Computed values

r2SCAN-L predicts that rhombohedral BiI₃ has a cell volume (hexagonal axes, 24 atoms) of 1107 Å³. DFT (r2SCAN) gives Zr2CSn MAX phase [P63/mmc] a cell volume (Z = 2) of 144.6 Å³. DFT (r2SCAN) gives cubic perovskite KPbBr₃ a cell volume (5 atoms) of 207.4 Å³. PET-OMat-S+D3(BJ) (machine-learned potential) predicts that Y₂Sc₈AlGaN₁₂ [Cm] has a cell volume of 544.2 Å³, a number of formula units Z of 2 and a volume per atom of 11.34 Å³. DFT (LDA) gives LaH₂I [P3̄m1] a cell volume (8 atoms) of 156.0 Å³. DFT-PBEsol predicts that PtCu₂ [P3̄m1] has a cell volume of 38.31 Å³, a number of formula units Z of 1 and a volume per atom of 12.77 Å³. DFT (r2SCAN) gives HgZnSe2 [Pmc21] a cell volume of 207.3 Å³, a number of atoms in the cell of 8 and a volume per atom of 25.91 Å³. r2SCAN+rVV10 gives BaLaO₂I [P2₁/m] a cell volume (Z = 2) of 274.9 Å³ and a volume per atom of 27.49 Å³. HSE12s predicts that ZrTi₃B₂S₂ [P3m1] has a cell volume of 110.4 Å³, a number of formula units Z of 1 and a volume per atom of 13.79 Å³. DFT-PBEsol gives Zn₃AgAl₂ [Pm] a cell volume (Z = 1) of 92.65 Å³. DFT (r2SCAN) gives TiTa2O6 [C2/m] a cell volume (36 atoms) of 413.3 Å³. DFT-PBE gives BaPbZr₂O₆ [Pmm2] a cell volume (Z = 1) of 151.0 Å³. DFT-PBEsol predicts that VIr₃ [P6₃/mmc] has a cell volume of 108.9 Å³, a number of formula units Z of 2 and a volume per atom of 13.61 Å³. DFT-PBEsol predicts that Ge₃P₄ [P4̄3m] has a cell volume (Z = 1) of 137.9 Å³. MACE-MPA-0 (machine-learned potential) predicts that NiTi₂ [Fm3̄m] has a cell volume (Z = 4) of 194.7 Å³. r2SCAN+rVV10 gives Cs₂SrCdBiAs [Pbam] a cell volume of 854.9 Å³ and a number of formula units Z of 4. DFT-PBEsol predicts that IrCu [Cmmm] has a cell volume of 52.90 Å³, a number of formula units Z of 2 and a volume per atom of 13.23 Å³. DFT (LDA) gives Rb₃BrI₂ [P4/mmm] a cell volume of 219.0 Å³, a number of atoms in the cell of 6 and a volume per atom of 36.50 Å³. DFT-PBEsol predicts that ScAlN₂ [P2/m] has a cell volume of 156.9 Å³ and a number of formula units Z of 4. DFT (r2SCAN) gives Li₃Mn₂Ga₂Te₇ [C2] a cell volume of 851.5 Å³ and a number of atoms in the cell of 28. r2SCAN+D3(BJ) gives YInCl₆ [C2/m] a cell volume (Z = 4) of 902.5 Å³ and a volume per atom of 28.20 Å³. PET-OMAD-S (machine-learned potential) gives ordered GeSe₁.₅S₀.₅ [Fmm2] a cell volume (24 atoms) of 496.4 Å³. DFT (r2SCAN) predicts that Pb₂ZnTeO₆ [Fm3̄m] has a cell volume (Z = 4) of 512.8 Å³. r2SCAN+D3(BJ) gives C₁₂H₄N₂Se₂ [P1̄] a cell volume (Z = 2) of 510.3 Å³. MACE-MPA-0 (machine-learned potential) predicts that NaCuLu₂O₄ [I4̄m2] has a cell volume (Z = 2) of 206.0 Å³ and a volume per atom of 12.88 Å³. DFT (r2SCAN) gives Sc₅PBiAs₃ [Imm2] a cell volume (Z = 2) of 430.1 Å³. DFT (r2SCAN) gives HfTa₃N₄ [P6̄m2] a cell volume (Z = 1) of 88.24 Å³. DFT (r2SCAN) predicts that Ru₃Ni [Pmm2] has a cell volume of 51.58 Å³, a number of atoms in the cell of 4 and a volume per atom of 12.90 Å³. DFT-PBEsol predicts that Li2PdGa [F-43m] has a cell volume of 219.8 Å³ and a number of atoms in the cell of 16. DFT (r2SCAN) predicts that CsCl-type LaMg has a cell volume (Z = 1) of 62.72 Å³ and a volume per atom of 31.36 Å³. DFT (LDA) predicts that Cu₂TlSe₂O₁₀ [C2/m] has a cell volume of 398.2 Å³ and a number of formula units Z of 2. DFT-PBE gives TiVC₂ [R3̄m] a cell volume (hexagonal axes) of 114.2 Å³ and a number of atoms in the cell of 12.